Calculated properties

| Compound | Space group | Method | Result |
|---|---|---|---|
| Cr5Nb2W2O18 | P4_2nm, no. 102 | r2SCAN+U | shear modulus 110 GPa; Young's modulus 285 GPa |
| Nb6V3Ni3C2 | Imm2 | r²SCAN | shear modulus 121 GPa; Young's modulus 309 GPa |
| Hf3TiSe8 | R-3m | r2SCAN+rVV10 | shear modulus 18.4 GPa; Young's modulus 46.8 GPa; Poisson ratio 0.27; density 6.69 g/cm³; hydrostatic bulk modulus 27.6 GPa; universal anisotropy index 9.7 |
| BaAu2Al2 | C2/c, no. 15 | r²SCAN | shear modulus 21.7 GPa; Young's modulus 58.7 GPa; Poisson ratio 0.35; density 7.83 g/cm³; hydrostatic bulk modulus 65.7 GPa; universal anisotropy index 1.4 |
| AgCu16Hg8Si7Te24S8 | Cm, no. 8 | r2SCAN+rVV10 | shear modulus 20 GPa; Young's modulus 53 GPa |
| Hf2Ni | I4/mcm, no. 140 | r²SCAN | shear modulus 23.7 GPa; Young's modulus 67.3 GPa; Poisson ratio 0.42; density 13 g/cm³; hydrostatic bulk modulus 137 GPa; universal anisotropy index 1.5 |
| Ca3LaPt8 | R3m, no. 160 | r²SCAN | shear modulus 61.8 GPa; Young's modulus 163 GPa; Poisson ratio 0.32; density 13.2 g/cm³; hydrostatic bulk modulus 149 GPa; universal anisotropy index 0.27 |
| Y3Ir7Zn2 | R-3m | r²SCAN | shear modulus 77.7 GPa; Young's modulus 207 GPa; Poisson ratio 0.33; density 14 g/cm³; hydrostatic bulk modulus 201 GPa; universal anisotropy index 0.54 |
| K6Be4O(CO3)6 | R-3 | r²SCAN | shear modulus 11 GPa; Young's modulus 30 GPa |
| MgTiNi4 | F-43m, no. 216 | r²SCAN | shear modulus 82.4 GPa; Young's modulus 213 GPa; Poisson ratio 0.29; density 6.87 g/cm³; hydrostatic bulk modulus 173 GPa; universal anisotropy index 0.31 |
| LaAgPF | P4/nmm, no. 129 | r²SCAN | shear modulus 51.3 GPa; Young's modulus 131 GPa; Poisson ratio 0.28; density 6.74 g/cm³; hydrostatic bulk modulus 98.4 GPa; universal anisotropy index 0.21 |
| Zr8Re | C2/m | r²SCAN | shear modulus 41 GPa; Young's modulus 107 GPa |
| La2CuN2F2 | I4/mmm, no. 139 | r²SCAN | shear modulus 60.7 GPa; Young's modulus 157 GPa; Poisson ratio 0.29; density 6.48 g/cm³; hydrostatic bulk modulus 126 GPa; universal anisotropy index 0.41 |
| LaIr2Ga3 | Cmcm, no. 63 | r²SCAN | shear modulus 49 GPa; Young's modulus 131 GPa |
| Zr4AuAlN2 | P-6m2, no. 187 | r²SCAN | shear modulus 84.9 GPa; Young's modulus 216 GPa; Poisson ratio 0.27; density 7.78 g/cm³; hydrostatic bulk modulus 160 GPa; universal anisotropy index 0.02 |
| Cu3Se2F2 | P21/c | r²SCAN | shear modulus 14.9 GPa; Young's modulus 40.3 GPa; Poisson ratio 0.35; density 5.38 g/cm³; hydrostatic bulk modulus 27.6 GPa; universal anisotropy index 6.3 |
| La2Ni2Zn3Al | Cm, no. 8 | r²SCAN | shear modulus 33.0 GPa; Young's modulus 86.8 GPa; Poisson ratio 0.31; density 6.90 g/cm³; hydrostatic bulk modulus 75.3 GPa; universal anisotropy index 1.1 |
| Li2V2Si2O9 | Pbcn, no. 60 | r2SCAN+U | shear modulus 64 GPa; Young's modulus 161 GPa |
| Ba2Sc2O5 | Pnma, no. 62 | r²SCAN | shear modulus 50.9 GPa; Young's modulus 132 GPa; Poisson ratio 0.30; density 5.03 g/cm³; hydrostatic bulk modulus 108 GPa; universal anisotropy index 0.21 |
| Sc4Se3S2 | C2/m, no. 12 | r²SCAN | shear modulus 45 GPa; Young's modulus 109 GPa |
| Sc4InC2Sb | P-6m2, no. 187 | r²SCAN | shear modulus 63.1 GPa; Young's modulus 156 GPa; Poisson ratio 0.23; density 5.00 g/cm³; hydrostatic bulk modulus 97.8 GPa; universal anisotropy index 0.09 |
| NbPd5Cu2 | I4/mmm | r²SCAN | shear modulus 73.9 GPa; Young's modulus 196 GPa; Poisson ratio 0.33; density 10.9 g/cm³; hydrostatic bulk modulus 190 GPa; universal anisotropy index 0.79 |
| Cr2TiO5 | C2/c | r2SCAN+U | shear modulus 112 GPa; Young's modulus 284 GPa; Poisson ratio 0.27; density 4.72 g/cm³; hydrostatic bulk modulus 201 GPa; universal anisotropy index 0.44 |
| YMgInGe2 | P3m1, no. 156 | r²SCAN | shear modulus 46.5 GPa; Young's modulus 113 GPa; Poisson ratio 0.22; density 5.31 g/cm³; hydrostatic bulk modulus 65.9 GPa; universal anisotropy index 0.05 |